Computed values

| compound | symmetry | theory | remark | result |
|---|---|---|---|---|
| LaMo2Si2C | P4/mmm | DFT (r2SCAN) | - | unit cell volume 98.34 Å³; number of formula units Z 1 |
| Au | Im-3m | DFT-PBE | - | volume of the conventional unit cell (2 atoms) 36.45 Å³ |
| Y7Ni2Se2 | Imm2 | HISS | - | cell volume (Z = 2) 547.5 Å³ |
| GeSc2Te4 | I-4m2 | optB88-vdW | - | cell volume (14 atoms) 416.8 Å³; volume per atom 29.77 Å³ |
| La2GdO3 | Immm | DFT (r2SCAN) | - | unit cell volume (12 atoms) 194.3 Å³ |
| CaZrPd2 | P4/mmm | DFT-PBEsol | - | volume of the unit cell (Z = 1) 80.19 Å³ |
| Hf3Zr2N5 | Immm | DFT (r2SCAN) | - | unit cell volume 234.3 Å³; number of formula units Z 2; volume per atom 11.72 Å³ |
| inverse spinel Mg2TiO4 | Imma | DFT-PBEsol | - | unit cell volume (Z = 4) 299.4 Å³ |
| GaAlN2 | R3m | DFT-PBE | - | volume of the unit cell (hexagonal axes) 134.4 Å³; number of formula units Z 3 |
| Ba3Sr2N2S2 | Cm | DFT-PBEsol | - | unit cell volume (Z = 2) 490.6 Å³ |
| lonsdaleite Si | - | DFT (r2SCAN) | - | cell volume V 80.46 Å³; number of atoms in the cell 4 |
| MnIrNiAl | Pmmm | HISS | doubtful: it relaxed to a cell whose proportions differ from the given one's by over 8% | unit cell volume (Z = 1) 52.84 Å³; volume per atom 13.21 Å³ |